Computed values

Formula; Space group; Functional; Remark; Result
monoclinic RhNi2Pt2 intermetallic; C2/m, no. 12; PBEsol; -; "cell volume V 130.0 Å³; number of formula units Z 2; volume per atom 13.00 Å³"
cubic CrAu3 intermetallic; Pm-3m, no. 221; HSE03; not the ground state; "conventional cell volume 69.55 Å³; number of formula units Z 1"
orthorhombic Nb2Pd3 intermetallic; Immm, no. 71; HSE06; -; "unit cell volume 157.2 Å³; number of atoms in the cell 10"
SrFe2SnO6; P4/mmm; PET-OMat-S (machine-learned potential); -; "volume of the unit cell 118.1 Å³; number of atoms in the cell 10"